Computed values

MACE-MPA-0+D3(BJ) (machine-learned potential) predicts that ordered Al0.5Ga1.5O3 (space group R3) has a volume of the conventional unit cell (hexagonal axes, 30 atoms) of 284.1 Å³.
HSE06+D3(BJ) gives ordered SbScSe1.5S0.5Te (space group Cm) a volume of the conventional unit cell of 514.4 Å³, a number of atoms in the cell of 20 and a volume per atom of 25.72 Å³.
DFT-r2SCAN gives Ca2Pd7Al (space group P4/mmm) a volume of the conventional unit cell (20 atoms) of 330.2 Å³.
rVV10 predicts that MoBr3 (space group Pmmn) has a volume of the conventional unit cell (16 atoms) of 460.6 Å³ and a volume per atom of 28.79 Å³.